Calculations on Bi₆MoO₁₂ in R3̄, no. 148 with strained cells' stresses (r2SCAN) yield a longitudinal modulus, as AMSET was given it of 105 GPa. With strained cells' stresses (r2SCAN), we obtain for AgScS₂ in R3̄m, no. 166 (temperature: 600, bands: hse06, carriers: holes, doping: 19) a longitudinal modulus, as AMSET was given it of 96 GPa. With strained cells' stresses (r2SCAN), we obtain for kesterite Cu2ZnGeS4 in I-4 a longitudinal modulus, as AMSET was given it of 133 GPa. Calculations on PoSe₂ in C2/m, no. 12 with strained cells' stresses (r2SCAN+rVV10) yield a longitudinal modulus, as AMSET was given it of 53 GPa. With strained cells' stresses (r2SCAN+rVV10), we obtain for orthorhombic stannous selenide in Pnma, no. 62 a longitudinal modulus, as AMSET was given it of 56 GPa. With strained cells' stresses (r2SCAN+rVV10), we obtain for alpha-germanium(II) selenide (temperature: 600, bands: hse06, carriers: holes, doping: 19) a longitudinal modulus, as AMSET was given it of 56 GPa. Calculations on PbSb₂Te₄ in R3̄m, no. 166 (temperature: 900, carriers: electrons, doping: 19) with strained cells' stresses (r2SCAN+rVV10) yield a longitudinal modulus, as AMSET was given it of 62 GPa. With strained cells' stresses (r2SCAN+rVV10), we obtain for 2H-WTe2 in P63/mmc (temperature: 900, bands: hse06, carriers: electrons, doping: 19) a longitudinal modulus, as AMSET was given it of 84 GPa. With strained cells' stresses (r2SCAN), we obtain for marcasite-type ruthenium ditelluride in Pnnm, no. 58 (temperature: 900, bands: hse06, carriers: electrons, doping: 19) a longitudinal modulus, as AMSET was given it of 216 GPa. With strained cells' stresses (r2SCAN+rVV10), we obtain for AgMgAuSiTe₄ in I4̄, no. 82 (temperature: 600, bands: hse06, carriers: electrons, doping: 19) a longitudinal modulus, as AMSET was given it of 69 GPa. Calculations on AgCuB2Se4 in P2221 with strained cells' stresses (r2SCAN) yield a longitudinal modulus, as AMSET was given it of 135 GPa.